According to DFT (LDA), zinc monoxide has a unit cell volume of 46.07 Å³, a number of formula units Z of 2 and a volume per atom of 11.52 Å³.

At the LAK level, NaSmP2S6 (No. 14) shows a unit cell volume (Z = 4) of 908.8 Å³.

According to r²SCAN+U+rVV10, BiCoMn2O6 (Pmc21) has a unit cell volume of 439.2 Å³ and a number of formula units Z of 4.

At the DFT-PBEsol level, Rb2Tl3AgO2S (Pmm2) shows a unit cell volume (9 atoms) of 258.6 Å³.

According to DFT-PBEsol, Na2ZnS2 (No. 72) has a unit cell volume of 412.3 Å³ and a number of atoms in the cell of 20.

According to DFT-PBEsol, Ba4SbTe2Cl (No. 139) has a unit cell volume of 645.9 Å³ and a number of atoms in the cell of 16.

At the DFT-PBEsol level, SrAg2InGe (Imm2) shows a unit cell volume (10 atoms) of 225.9 Å³.

At the DFT-r2SCAN level, Ti2AuB2 (Cmmm) shows a unit cell volume of 117.5 Å³ and a number of formula units Z of 2.

According to DFT-r2SCAN, Li2GdPb6 (No. 216) has a unit cell volume (36 atoms) of 1004 Å³.

According to PET-OMAD-S (machine-learned potential), SnSi6C3 (No. 8) has a unit cell volume (20 atoms) of 274.7 Å³.

At the DFT-PBEsol level, Ge2SSe (No. 123) shows a unit cell volume of 81.29 Å³ and a number of formula units Z of 1.

At the PET-OMat-S (machine-learned potential) level, SrAg3 (No. 166) shows a unit cell volume (hexagonal axes) of 307.2 Å³, a number of formula units Z of 3 and a volume per atom of 25.60 Å³.

At the DFT-r2SCAN level, CuZn2AlTe4 (No. 121) shows a unit cell volume (Z = 2) of 447.6 Å³.

According to MACE-MPA-0 (machine-learned potential), YHfRu2 (P4/mmm) has a unit cell volume of 74.00 Å³ and a number of formula units Z of 1.

At the DFT-PBEsol level, ZnHgPb2O6 (R3) shows a unit cell volume (hexagonal axes) of 397.7 Å³ and a number of formula units Z of 3.

According to DFT-r2SCAN, Sc4Pd2Cu3 (C2/m) has a unit cell volume (Z = 2) of 302.6 Å³ and a volume per atom of 16.81 Å³.